Calculated properties

| formula | symmetry | functional | calculated least direct gap [eV] |
|---|---|---|---|
| CdMgS4Si | I-4 | DFT-HSE06 | 4.26 |
| LiSrN | Pnma | DFT-HSE06 | 1.67 |